First-principles data

[PBE] Pb2SnNbO6 [P4/mmm]: unit cell volume = 143.8 Å³, number of atoms in the cell = 10, volume per atom = 14.38 Å³
[PET-OMat-S+D3(BJ) (machine-learned potential)] orthorhombic barium calcium selenide (Ba3CaSe4) [Cmmm]: unit cell volume = 534.6 Å³, number of formula units Z = 2
[r²SCAN+rVV10] monoclinic Cr5Ga intermetallic [C2/m]: unit cell volume = 155.0 Å³, number of formula units Z = 2
[Stillinger-Weber (force field)] tetragonal Cd5S4Se [I-4]: unit cell volume (20 atoms) = 507.6 Å³, volume per atom = 25.38 Å³
[r²SCAN+U+rVV10] monoclinic copper nickel iodide (CuNiI4) [C2]: unit cell volume = 391.7 Å³, number of atoms in the cell = 12
[rigid-ion Morse (force field)] monoclinic MgSiO3 [Cm]: unit cell volume = 202.0 Å³, number of formula units Z = 4, volume per atom = 10.10 Å³
[LDA] cubic silver fluoride (AgF2) [Fm-3m]: unit cell volume (Z = 4) = 146.9 Å³
[r²SCAN] triclinic GaRa2HP4O14 [P-1]: unit cell volume (Z = 1) = 290.2 Å³, volume per atom = 13.19 Å³
[PET-OMat-S (machine-learned potential)] NbTa [Pm-3m]: unit cell volume = 36.53 Å³, number of atoms in the cell = 2, volume per atom = 18.27 Å³
[HSE06] hexagonal gallium aluminum antimonide (Ga2AlSb3) [P6_3mc]: unit cell volume = 348.8 Å³, number of formula units Z = 2
[GFN1-xTB (tight binding)] fcc Nb: unit cell volume = 76.95 Å³, number of atoms in the cell = 4, volume per atom = 19.24 Å³
[SevenNet-0 (machine-learned potential)] tetragonal sodium barium tantalum oxide (NaBaTa2O6) [P4/mmm]: unit cell volume = 134.2 Å³, number of atoms in the cell = 10